r²SCAN+rVV10 run on Cs2 Pt1 Se1 Te1 (space group Imm2, no. 44) finished: m_h* along c = 0.80 m₀, m_h* along a = 0.97 m₀, b-axis hole mass m_h,b = 1.9 m₀
r²SCAN run on In4AlPBi4 (space group Imm2), on the lattice of In4AlPSb4 finished: average nearest-neighbor distance = 2.673 Å, mean Bi-site bond distance (CN = 4) = 2.817 Å
r²SCAN run on monoclinic HfO2 (space group P2_1/c, no. 14), complex formed by a barium dopant on a hafnium site and an oxygen-site vacancy (remark: at or just beyond a band edge in HSE06) finished: (3-/4-) defect level above the top of the valence band = 5.06 eV
HSE run on Cl6 Fr2 K1 Mo1 (space group Fm-3m, no. 225) finished: calculated smallest valence-to-conduction band separation at the same k-point = 3.75 eV
r²SCAN run on BaNi2S4 (space group P21/m), (010) surface, ending in half a plane of NiS2 over BaNiS2 finished: surface energy σ = 0.82 J/m^2
PET-OMAD-S (machine-learned potential) run on In2 Se1 Sn1 (space group I-42d, no. 122) finished: K_0 = 39 GPa
r²SCAN run on In8Ga3 (space group C2/m) finished: V/N = 25.2 Å3/atom
HSE run on Li2 Na2 Ni1 O6 Te1 (space group C2, no. 5) finished: max abs(m) in Ni atomic spheres = 1.71 μ_B